Hg5ZnSe2Te4 (P3m1)
functional: r2SCAN
remark: doubtful: two programs disagree under PBEsol
volume: 32.3 Å³/atom

Sr₅Mg₃Ge₄ (P-43m)
functional: PET-OMAD-S (machine-learned potential)
volume: 30.3 Å³/atom